First-principles data

## trigonal Fe2Ga3 (No. 164)
PBEsol+DMFT results
electronic specific heat coefficient: 72.80 mJ/(mol K²)

## Cu2V2Se3S3 (Pm)
PBEsol+DMFT results
electronic specific heat coefficient: 17.20 mJ/(mol K²)

## V2IrC, (11-20) film, about 7 Å thick (on the ordered crystal's own axes), with Ru for the outermost Ir
PBEsol+DMFT results
electronic specific heat coefficient: 10.844 mJ/(mol K²)

## Mn3Ge (P63/mmc), +0.8% uniaxial strain along [1-100]
PBEsol+DMFT results
electronic specific heat coefficient: 79.04 mJ/(mol K²)
observed: unstrained Mn3Ge (phase not stated): Sommerfeld coefficient = 22.48 mJ/(mol K²) (single crystal, fit over 2-15 K, low-temperature specific heat)